Calculated properties

At the HSE level, KMgCoCl5 (C2/c) shows a calculated E$_g$ (direct) of 4.81 eV.
At the r²SCAN+SOC level, Ni3PdN (Cmmm) shows an orbital magnetic moment of palladium with spins along c of 0.030 Bohr magnetons, an orbital magnetic moment of nitrogen with spins along c of 0.001 Bohr magnetons, a Pd orbital magnetic moment (spin quantization axis along a) of 0.032 Bohr magnetons and a N orbital magnetic moment (spin quantization axis along a) of 0.002 Bohr magnetons.